According to DFT (r2SCAN), LiFeF4 [P21/c] has a ΔH<sub>f</sub> of -2.80 eV per atom.
According to hybrid DFT (HSE06), rhombohedral Ge1 Li2 Mg3 Si1 [No. 160] has a ΔH<sub>f</sub> of -0.29 eV per atom.
According to DFT (r2SCAN), orthorhombic P2 Si3 [No. 74] has a ΔH<sub>f</sub> of -0.10 eV per atom.
At the DFT (LDA) level, orthorhombic Mo1 S4 Ta1 [No. 59] (remark: doubtful: it includes the strain energy of another functional's geometry) shows a ΔH<sub>f</sub> of -1.16 eV per atom.
According to r2SCAN+rVV10, trigonal Bi2 O6 Pb1 [No. 162] has a ΔH<sub>f</sub> of -1.04 eV per atom.
According to r2SCAN+rVV10, hexagonal lithium hydroxide (LiOH) [No. 186] has a ΔH<sub>f</sub> of -1.57 eV per atom. In the lab, LiOH (P4/nmm) shows a formation enthalpy of -484.93 kJ/mol, or -1.6753 eV/atom (298.15 K).
According to r2SCAN+U, orthorhombic chromium(III) oxide (Cr<sub>2</sub>O<sub>3</sub>) [No. 71] has a ΔH<sub>f</sub> of -2.31 eV per atom. In experiments on Cr2O3 (R-3c), the formation enthalpy is -1139.7 kJ/mol (298 K).
At the PBEsol+D3(BJ) level, tetragonal Al2 As2 In1 P1 [No. 119] shows a ΔH<sub>f</sub> of -0.31 eV per atom.
According to DFT (r2SCAN), trigonal Li2 Mg1 O2 [No. 164] has a ΔH<sub>f</sub> of -2.36 eV per atom.
According to MACE-MPA-0 (machine-learned potential), zinc blende tantalum nitride [No. 216] has a ΔH<sub>f</sub> of -0.86 eV per atom. As measured, TaN (phase not stated) has a formation enthalpy of -252 kJ/mol (298 K).
According to AM05, CaIrSi3 [I4mm] has a ΔH<sub>f</sub> of -0.68 eV per atom.
According to r2SCAN+rVV10, rhombohedral Au2 Ba3 Bi2 [No. 160] has a ΔH<sub>f</sub> of -0.86 eV per atom.